{"formula": "NaCaPuF6", "sg": "No. 143", "xc": "r2SCAN", "formation energy relative to the convex hull [meV/atom]": 5, "cohesive energy per atom [eV atom⁻¹]": 5.23, "mass density [g/cc]": 5.99, "formation enthalpy with spin-orbit coupling [eV atom⁻¹]": -3.915}